Simulation summary

| Crystal | Space group | Functional | Result |
|---|---|---|---|
| KNaNi2F6 | Fm-3m | r²SCAN+U | unit cell volume 505.6 Å³; number of formula units Z 4 |
| L21 ScPt$_2$Sn | - | GGA-PBEsol | unit-cell volume 278.8 Å³; number of formula units Z 4; volume per atom 17.43 Å³ |
| GeSi$_3$ | R3m | GGA-PBEsol | conventional cell volume (hexagonal axes) 249.2 Å³; number of formula units Z 3; volume per atom 20.77 Å³ |
| KPbF$_2$Br | Cmcm | PET-MAD-S 1.6 (machine-learned potential) | unit-cell volume 457.0 Å³; number of atoms in the cell 20; volume per atom 22.85 Å³ |
| SrAuO$_2$ | P4/mmm | mBEEF | volume of the unit cell 61.59 Å³; number of atoms in the cell 4 |
| NiAu$_5$In$_4$ | C2/m | r²SCAN | cell volume 407.7 Å³; number of atoms in the cell 20; volume per atom 20.38 Å³ |
| MgZnO$_2$ | Pmmn | SevenNet-l3i5 (machine-learned potential) | unit-cell volume 79.32 Å³; number of atoms in the cell 8 |
| Ba$_2$Ga$_3$Si | P6/mmm | r²SCAN | unit cell volume 333.7 Å³; number of atoms in the cell 12 |
| Hf4SeSTe6 | P3m1 | r²SCAN+D3(BJ) | unit cell volume 351.7 Å³; number of atoms in the cell 12 |
| HfZrS$_3$Te | P3m1 | rev-vdW-DF2 | cell volume V 143.9 Å³; number of formula units Z 1 |
| CaVNiSb$_2$ | F222 | GGA-PBEsol | cell volume (20 atoms) 422.4 Å³ |
| SrTiF6 | R-3m | HSE | volume of the unit cell (hexagonal axes, Z = 3) 317.1 Å³; volume per atom 13.21 Å³ |
| GaSnTe$_2$ | P4/mmm | PET-OMat-S (machine-learned potential) | cell volume (4 atoms) 118.8 Å³ |
| sodium lithium carbonate | C2/m | GGA-PBEsol | unit-cell volume 258.4 Å³; number of atoms in the cell 24 |
| SrPd$_2$As$_2$ | P4/nmm | GGA-PBEsol | unit cell volume (Z = 2) 194.5 Å³; volume per atom 19.45 Å³ |
| Au$_3$InSnBi | R3 | PET-OMAD-S (machine-learned potential) | unit-cell volume (hexagonal axes, Z = 3) 405.6 Å³ |
| VPd2Cu | Cmmm | r²SCAN | volume of the conventional unit cell 109.0 Å³; number of formula units Z 2 |
| RhSbO$_4$ | Cmmm | r²SCAN | unit-cell volume 133.6 Å³; number of formula units Z 2 |
| Hg$_2$Mg$_2$S$_3$Te | Cm | GGA-PBEsol | unit-cell volume 419.9 Å³; number of atoms in the cell 16 |
| Ru$_6$GeSi$_2$ | P$\bar{6}$2m | WC | volume of the unit cell (Z = 1) 123.6 Å³ |
| FeNbTe3 | P21/m | r²SCAN+rVV10 | conventional cell volume (Z = 2) 267.9 Å³ |
| SrCa$_2$MgSn$_2$ | Pmn2$_1$ | GGA-PBE | unit cell volume (12 atoms) 402.7 Å³ |
| B1 lithium fluoride | - | rSCAN | volume of the conventional unit cell (Z = 4) 64.75 Å³ |
| Pb$_3$Si$_3$Ge$_2$ | Pmm2 | optB88-vdW | volume of the unit cell (Z = 1) 232.7 Å³; volume per atom 29.09 Å³ |
| Al$_4$AsP$_3$ | P6$_3$mc | GGA-PBEsol | cell volume (16 atoms) 336.7 Å³ |
| K$_6$ZnSe$_4$ | P6$_3$mc | GGA-PBE | conventional cell volume (22 atoms) 734.0 Å³; volume per atom 33.36 Å³ |
| Tl$_5$Br$_{13}$ | F23 | r²SCAN+rVV10 | cell volume (Z = 4) 2817 Å³ |
| In2STe2 | Cm | GGA-PBEsol | volume of the unit cell 320.6 Å³; number of atoms in the cell 10 |
| KLiSe | P4/nmm | r²SCAN | unit cell volume (6 atoms) 146.2 Å³ |
| W$_4$V$_2$CN$_5$ | P3m1 | PET-OMAD-S (machine-learned potential) | volume of the unit cell (Z = 1) 114.2 Å³ |
| In$_2$GaAlAs$_4$ | P3m1 | GGA-PBE | unit cell volume 212.7 Å³; number of formula units Z 1; volume per atom 26.58 Å³ |
| SrCu$_4$P$_2$ | R$\bar{3}$m | r²SCAN | volume of the conventional unit cell (hexagonal axes, 21 atoms) 328.2 Å³ |